the RPA on a reaction (on r2SCAN's orbitals) predicts that monoclinic AgRhS2 (No. 11) has an energy required to release solid sulfur (RPA) of 0.42 eV per S atom.